r2SCAN meta-GGA gives largely disordered LuMo on amorphous Al2O3 with 7 O/nm² between them (remark: a learned potential made the glass; this method failed its lab check) an effective work function of the metal on the dielectric of 3.294 eV. r²SCAN+rVV10 gives Ba3In2P4 (space group Pnnm) a computed band gap Eg of 0.79 eV.